We ran r2SCAN on Ca<sub>2</sub>WN<sub>3</sub> in No. 2 and found that its square root of the a-axis mean-square displacement of Ca at 298 K is 0.101 Å, its rms displacement of Ca along the b axis at 298 K is 0.084 Å, its rms vibrational amplitude of calcium in the c direction at 298 K is 0.093 Å, its square root of the a-axis mean-square displacement of W at 298 K is 0.072 Å, its rms displacement of W along the b axis at 298 K is 0.063 Å and its rms vibrational amplitude of tungsten in the c direction at 298 K is 0.071 Å.
We ran r2SCAN+rVV10 on Sr<sub>2</sub>CaTe<sub>3</sub> in No. 71 and found that its square root of the a-axis mean-square displacement of Sr at 298 K is 0.107 Å, its rms displacement of Sr along the b axis at 298 K is 0.105 Å, its rms vibrational amplitude of strontium in the c direction at 298 K is 0.109 Å, its square root of the a-axis mean-square displacement of Ca at 298 K is 0.111 Å, its rms displacement of Ca along the b axis at 298 K is 0.123 Å and its rms vibrational amplitude of calcium in the c direction at 298 K is 0.111 Å.
We ran r2SCAN+rVV10 on TiMoTe<sub>3</sub>F in No. 156 and found that its rms vibrational amplitude of fluorine in the c direction at 298 K is 0.099 Å and its square root of the mean-square displacement (MSD) of F along an axis normal to c at 298 K is 0.197 Å.
We ran r2SCAN+rVV10 on beta-GaS in No. 194 and found that its rms vibrational amplitude of gallium in the c direction at 298 K is 0.111 Å, its square root of the mean-square displacement (MSD) of Ga along an axis normal to c at 298 K is 0.101 Å, its rms vibrational amplitude of sulfur in the c direction at 298 K is 0.119 Å and its square root of the mean-square displacement (MSD) of S along an axis normal to c at 298 K is 0.094 Å.